Simulation summary

With r2SCAN, we obtain for Sc$_{4}$Se$_{3}$S$_{2}$ [#12] a reflectivity at 450 nm of 24 %, a reflectivity at 550 nm of 14 %, a reflectivity at 633 nm of 10 % and a reflectivity at 650 nm of 9 %.

With r2SCAN, we obtain for Co$_{2}$CaB$_{2}$N [#139] a reflectivity at 450 nm of 46 %, a reflectivity at 550 nm of 54 %, a reflectivity at 633 nm of 56 % and a reflectivity at 650 nm of 56 %.

Calculations on W$_{2}$YSi$_{2}$C [#123] with r2SCAN yield a reflectivity at 450 nm of 48 %, a reflectivity at 550 nm of 55 %, a reflectivity at 633 nm of 53 % and a reflectivity at 650 nm of 52 %.

With r2SCAN, we obtain for Ni5Rh2Zn [Fmmm] a reflectivity at 450 nm of 65 %, a reflectivity at 550 nm of 67 %, a reflectivity at 633 nm of 71 % and a reflectivity at 650 nm of 71 %.